With r2SCAN+rVV10, we obtain for hydroromarchite (Sn3O2(OH)2) a formation energy from the elements of -1.30 eV atom⁻¹.
With r²SCAN, we obtain for Na8Pd9Pb3 (space group Cmm2, #35) a mass per unit volume of 7.07 g/cm3, a cohesive energy per atom of 2.93 eV atom⁻¹ and a density of states at the Fermi level of 0.357 per eV per atom.